Calculated properties

[r²SCAN+U] monoclinic CaVF₅ (C2/c): Pugh's ductility index (B/G) = 2.46, longitudinal elastic wave velocity (v_l) = 6.42 km s⁻¹, shear wave velocity = 3.30 km s⁻¹, average speed of sound = 3.69 km s⁻¹, Θ_D = 451 K, κ_ph,min = 1.2 W m⁻¹ K⁻¹
[r2SCAN] tetragonal Sc₅As₄S (I4/m) (remark: metallic, and in good metals electrons carry most of the heat): Pugh's ductility index (B/G) = 1.45, longitudinal elastic wave velocity (v_l) = 6.26 km s⁻¹, shear wave velocity = 3.75 km s⁻¹, average speed of sound = 4.15 km s⁻¹, Θ_D = 456 K, κ_ph,min = 1.0 W m⁻¹ K⁻¹
[r2SCAN] monoclinic Sc₄SbSe₂S (P2/m) (remark: metallic, and in good metals electrons carry most of the heat): Pugh's ductility index (B/G) = 1.70, longitudinal elastic wave velocity (v_l) = 5.57 km s⁻¹, shear wave velocity = 3.20 km s⁻¹, average speed of sound = 3.55 km s⁻¹, Θ_D = 383 K, κ_ph,min = 0.87 W m⁻¹ K⁻¹
[r2SCAN] orthorhombic Pt₂Si₃ (Pnma) (remark: metallic, and in good metals electrons carry most of the heat): Pugh's ductility index (B/G) = 2.02, longitudinal elastic wave velocity (v_l) = 5.28 km s⁻¹, shear wave velocity = 2.88 km s⁻¹, average speed of sound = 3.21 km s⁻¹, Θ_D = 380 K, κ_ph,min = 0.97 W m⁻¹ K⁻¹
[r²SCAN+rVV10] hexagonal La₃MgGaSe₇ (P6₃): Pugh's ductility index (B/G) = 2.02, longitudinal elastic wave velocity (v_l) = 3.90 km s⁻¹, shear wave velocity = 2.13 km s⁻¹, average speed of sound = 2.38 km s⁻¹, Θ_D = 239 K, κ_ph,min = 0.52 W m⁻¹ K⁻¹
[r2SCAN] Zr6MnGa2 (P-62m) (remark: metallic, and in good metals electrons carry most of the heat): Pugh's ductility index (B/G) = 2.37, longitudinal elastic wave velocity (v_l) = 4.77 km s⁻¹, shear wave velocity = 2.48 km s⁻¹, average speed of sound = 2.78 km s⁻¹, Θ_D = 303 K, κ_ph,min = 0.73 W m⁻¹ K⁻¹
[r2SCAN] monoclinic Ca₂Cu₂Zn (C2/c) (remark: metallic, and in good metals electrons carry most of the heat): Pugh's ductility index (B/G) = 2.46, longitudinal elastic wave velocity (v_l) = 4.25 km s⁻¹, shear wave velocity = 2.18 km s⁻¹, average speed of sound = 2.45 km s⁻¹, Θ_D = 266 K, κ_ph,min = 0.64 W m⁻¹ K⁻¹
[r2SCAN] tetragonal Rh₄AuIn₅ (P4/mmm) (remark: metallic, and in good metals electrons carry most of the heat): Pugh's ductility index (B/G) = 4.24, longitudinal elastic wave velocity (v_l) = 4.14 km s⁻¹, shear wave velocity = 1.76 km s⁻¹, average speed of sound = 1.98 km s⁻¹, Θ_D = 229 K, κ_ph,min = 0.64 W m⁻¹ K⁻¹
[r2SCAN] La6GaSn2 (P-62m) (remark: metallic, and in good metals electrons carry most of the heat): Pugh's ductility index (B/G) = 2.30, longitudinal elastic wave velocity (v_l) = 3.37 km s⁻¹, shear wave velocity = 1.77 km s⁻¹, average speed of sound = 1.98 km s⁻¹, Θ_D = 182 K, κ_ph,min = 0.37 W m⁻¹ K⁻¹
[r2SCAN] trigonal YSc₃Zn₈ (P3m1) (remark: metallic, and in good metals electrons carry most of the heat): Pugh's ductility index (B/G) = 1.66, longitudinal elastic wave velocity (v_l) = 5.09 km s⁻¹, shear wave velocity = 2.94 km s⁻¹, average speed of sound = 3.26 km s⁻¹, Θ_D = 377 K, κ_ph,min = 0.92 W m⁻¹ K⁻¹
[r2SCAN] cubic Pt₂Zn₃Al (Fd3̄m) (remark: metallic, and in good metals electrons carry most of the heat): Pugh's ductility index (B/G) = 3.38, longitudinal elastic wave velocity (v_l) = 4.21 km s⁻¹, shear wave velocity = 1.94 km s⁻¹, average speed of sound = 2.19 km s⁻¹, Θ_D = 262 K, κ_ph,min = 0.73 W m⁻¹ K⁻¹
[r2SCAN] trigonal Zr₄CP₂N (P3̄m1) (remark: metallic, and in good metals electrons carry most of the heat): Pugh's ductility index (B/G) = 1.49, longitudinal elastic wave velocity (v_l) = 7.60 km s⁻¹, shear wave velocity = 4.52 km s⁻¹, average speed of sound = 5.01 km s⁻¹, Θ_D = 598 K, κ_ph,min = 1.5 W m⁻¹ K⁻¹
[r2SCAN] Sc2Ag2C (R-3m) (remark: metallic, and in good metals electrons carry most of the heat): Pugh's ductility index (B/G) = 2.30, longitudinal elastic wave velocity (v_l) = 4.88 km s⁻¹, shear wave velocity = 2.56 km s⁻¹, average speed of sound = 2.86 km s⁻¹, Θ_D = 329 K, κ_ph,min = 0.83 W m⁻¹ K⁻¹
[r²SCAN+U] rutile-type iron difluoride: Pugh's ductility index (B/G) = 3.15, longitudinal elastic wave velocity (v_l) = 6.02 km s⁻¹, shear wave velocity = 2.84 km s⁻¹, average speed of sound = 3.20 km s⁻¹, Θ_D = 413 K, κ_ph,min = 1.2 W m⁻¹ K⁻¹ [observed: Debye temperature = 298 K]
[r2SCAN] Ba6Mg23In (Fm-3m) (remark: metallic, and in good metals electrons carry most of the heat): Pugh's ductility index (B/G) = 1.81, longitudinal elastic wave velocity (v_l) = 4.10 km s⁻¹, shear wave velocity = 2.31 km s⁻¹, average speed of sound = 2.57 km s⁻¹, Θ_D = 246 K, κ_ph,min = 0.50 W m⁻¹ K⁻¹
[r2SCAN] tetragonal Cu₅SnP (P4/mmm) (remark: metallic, and in good metals electrons carry most of the heat): Pugh's ductility index (B/G) = 2.81, longitudinal elastic wave velocity (v_l) = 4.83 km s⁻¹, shear wave velocity = 2.37 km s⁻¹, average speed of sound = 2.66 km s⁻¹, Θ_D = 331 K, κ_ph,min = 0.93 W m⁻¹ K⁻¹
[r2SCAN] tetragonal SrYAg (I4mm) (remark: metallic, and in good metals electrons carry most of the heat): Pugh's ductility index (B/G) = 1.83, longitudinal elastic wave velocity (v_l) = 3.51 km s⁻¹, shear wave velocity = 1.98 km s⁻¹, average speed of sound = 2.20 km s⁻¹, Θ_D = 206 K, κ_ph,min = 0.41 W m⁻¹ K⁻¹
[r2SCAN] tetragonal Y₅Zn₄Ga (P4/mmm) (remark: metallic, and in good metals electrons carry most of the heat): Pugh's ductility index (B/G) = 1.64, longitudinal elastic wave velocity (v_l) = 4.62 km s⁻¹, shear wave velocity = 2.68 km s⁻¹, average speed of sound = 2.97 km s⁻¹, Θ_D = 313 K, κ_ph,min = 0.69 W m⁻¹ K⁻¹
[r2SCAN] tetragonal Ca₄Au₅In (P4/mmm) (remark: metallic, and in good metals electrons carry most of the heat): Pugh's ductility index (B/G) = 3.55, longitudinal elastic wave velocity (v_l) = 2.95 km s⁻¹, shear wave velocity = 1.34 km s⁻¹, average speed of sound = 1.51 km s⁻¹, Θ_D = 158 K, κ_ph,min = 0.39 W m⁻¹ K⁻¹
[r²SCAN+rVV10] monoclinic C₈H₁₀Mn₃N₈O₁₀ (P2₁/c): Pugh's ductility index (B/G) = 1.98, longitudinal elastic wave velocity (v_l) = 4.89 km s⁻¹, shear wave velocity = 2.69 km s⁻¹, average speed of sound = 2.99 km s⁻¹, Θ_D = 415 K, κ_ph,min = 1.2 W m⁻¹ K⁻¹
[r²SCAN+rVV10] Ca6YTe8 (Fm-3m) (remark: metallic, and in good metals electrons carry most of the heat): Pugh's ductility index (B/G) = 2.11, longitudinal elastic wave velocity (v_l) = 3.62 km s⁻¹, shear wave velocity = 1.95 km s⁻¹, average speed of sound = 2.18 km s⁻¹, Θ_D = 201 K, κ_ph,min = 0.40 W m⁻¹ K⁻¹
[r2SCAN] trigonal CsTa₃O₆(SeO₃)₂ (P3̄m1): Pugh's ductility index (B/G) = 1.64, longitudinal elastic wave velocity (v_l) = 4.10 km s⁻¹, shear wave velocity = 2.38 km s⁻¹, average speed of sound = 2.64 km s⁻¹, Θ_D = 313 K, κ_ph,min = 0.78 W m⁻¹ K⁻¹
[r2SCAN] orthorhombic Y₃Ga₃Si₂ (Cmcm) (remark: metallic, and in good metals electrons carry most of the heat): Pugh's ductility index (B/G) = 1.64, longitudinal elastic wave velocity (v_l) = 5.30 km s⁻¹, shear wave velocity = 3.07 km s⁻¹, average speed of sound = 3.41 km s⁻¹, Θ_D = 369 K, κ_ph,min = 0.84 W m⁻¹ K⁻¹
[r²SCAN+rVV10] triclinic Sr(OH)Cl·4H₂O (P1̄): Pugh's ductility index (B/G) = 2.66, longitudinal elastic wave velocity (v_l) = 4.84 km s⁻¹, shear wave velocity = 2.42 km s⁻¹, average speed of sound = 2.71 km s⁻¹, Θ_D = 380 K, κ_ph,min = 1.2 W m⁻¹ K⁻¹